Simulation summary

| crystal | space group | theory | result |
|---|---|---|---|
| Ce₂EuSi₂S₈ | Cc, monoclinic | DFT (r2SCAN) | cell volume (Z = 4) 1268 Å³ |
| TiVGeC | P-3m1 | DFT (r2SCAN) | cell volume 99.92 Å³; number of formula units Z 2 |
| sodium trisulfide | Cmc2₁, orthorhombic | vdW-DF-cx | cell volume (20 atoms) 418.6 Å³ |
| ZrSnGe₂O₈ | Cmmm, orthorhombic | DFT (PBEsol) | cell volume 263.4 Å³; number of formula units Z 2 |
| ThSb2 | P4/nmm | PET-OMat-S (machine-learned potential) | cell volume (6 atoms) 179.2 Å³ |
| GeFBr | P2₁/m, monoclinic | rVV10 | cell volume 137.8 Å³; number of formula units Z 2; volume per atom 22.97 Å³ |
| TiNbCN | R3m, rhombohedral | SevenNet-0 (machine-learned potential) | cell volume (hexagonal axes) 126.9 Å³; number of atoms in the cell 12 |
| Sr3La2Sb4 | P41 | DFT (r2SCAN) | cell volume 1275 Å³; number of formula units Z 4 |
| Ca₂FeOsO₆ | P2₁/m, monoclinic | DFT (r2SCAN) | cell volume 227.2 Å³; number of formula units Z 2; volume per atom 11.36 Å³ |
| alpha-TiPt | - | hybrid DFT (HSE06) | cell volume (4 atoms) 61.13 Å³; volume per atom 15.28 Å³ |
| chalcopyrite cadmium silicon arsenide | - | WC | cell volume 386.8 Å³; number of atoms in the cell 16; volume per atom 24.18 Å³ |
| HfPtSi₂ | Pmn2₁, orthorhombic | PET-MAD-S 1.6 (machine-learned potential) | cell volume 123.0 Å³; number of atoms in the cell 8; volume per atom 15.38 Å³ |
| La₆Pt₃Te | P2₁/m, monoclinic | DFT (r2SCAN) | cell volume (20 atoms) 640.2 Å³; volume per atom 32.01 Å³ |
| Pt₆AuCu₅ | Immm, orthorhombic | MACE-MPA-0 (machine-learned potential) | cell volume 344.9 Å³; number of atoms in the cell 24 |
| LuTi2InC | P4/mmm | PET-OMat-S (machine-learned potential) | cell volume (5 atoms) 86.98 Å³; volume per atom 17.40 Å³ |
| SrCu₂Al₉ | P6/mmm, hexagonal | MACE-MPA-0 (machine-learned potential) | cell volume (12 atoms) 222.8 Å³ |